[r2SCAN] Zr5CSb3 (space group Pnma): unit-cell volume (Z = 4) = 786.6 Å³
[r2SCAN+SOC] PtCs2S2 (space group Immm): unit-cell volume (10 atoms) = 292.3 Å³, volume per atom = 29.23 Å³
[r2SCAN+rVV10] Sc2GeI2 (space group R-3m): unit-cell volume (hexagonal axes, 15 atoms) = 423.3 Å³
[LDA] rock-salt NaH: unit-cell volume = 103.2 Å³, number of atoms in the cell = 8, volume per atom = 12.90 Å³
[HSE06] Ba3As2O2Se6 (space group P-3m1): unit-cell volume (Z = 1) = 381.4 Å³
[r2SCAN] La3Zn2Sn2 (space group Immm): unit-cell volume = 401.6 Å³, number of atoms in the cell = 14
[PET-OMAD-S (machine-learned potential)] Cu2Pd3W (space group P4/mmm): unit-cell volume = 81.81 Å³, number of atoms in the cell = 6
[MACE-MPA-0 (machine-learned potential)] V2MoMn (space group F-43m): unit-cell volume = 212.6 Å³, number of formula units Z = 4
[r2SCAN] Zr3Si (space group P42/n): unit-cell volume (32 atoms) = 660.8 Å³
[SevenNet-l3i5 (machine-learned potential)] PbSi3C3Sn (space group P3m1) (remark: doubtful: it relaxed to a cell whose proportions differ from the given one's by over 8%): unit-cell volume = 124.3 Å³, number of atoms in the cell = 8, volume per atom = 15.54 Å³
[r2SCAN] Fe8Ir (space group R-3): unit-cell volume (hexagonal axes, Z = 3) = 327.8 Å³
[MS-PBEl] VMg4PAs6 (space group Cm): unit-cell volume (24 atoms) = 607.3 Å³, volume per atom = 25.30 Å³
[HSE06] GaAgCl4 (space group I-4): unit-cell volume (Z = 2) = 386.2 Å³
[PET-MAD-S 1.6+D3(BJ) (machine-learned potential)] Mo4S5Te2Se (space group Pm): unit-cell volume = 240.6 Å³, number of formula units Z = 1
[PET-OMat-S (machine-learned potential)] TiMnF6 (space group Fm-3m): unit-cell volume = 518.4 Å³, number of formula units Z = 4, volume per atom = 16.20 Å³
[r2SCAN] Ga6Ge2BiAs3 (space group Cm): unit-cell volume = 580.1 Å³, number of atoms in the cell = 24
[r2SCAN] Cu2GeTe3 (space group Cm): unit-cell volume = 648.4 Å³, number of formula units Z = 4, volume per atom = 27.02 Å³
[HSE06] Nb2Sr2O7 (space group Cmc21): unit-cell volume = 610.1 Å³, number of formula units Z = 4
[r2SCAN] Ce2O2Se (space group I4/mmm): unit-cell volume = 198.4 Å³, number of atoms in the cell = 10
[r2SCAN] TiBaP2 (space group P-3m1): unit-cell volume = 93.08 Å³, number of formula units Z = 1
[SG4] VMo3Hf2C6 (space group P3m1): unit-cell volume (Z = 1) = 126.1 Å³
[PET-OMat-S+D3(BJ) (machine-learned potential)] 1T-HfSe2: unit-cell volume (3 atoms) = 72.81 Å³
[PBEsol] Pd3Co2 (space group C2/m): unit-cell volume (10 atoms) = 131.3 Å³
[SevenNet-0 (machine-learned potential)] Lu2SSe2 (space group Immm): unit-cell volume = 263.3 Å³, number of formula units Z = 2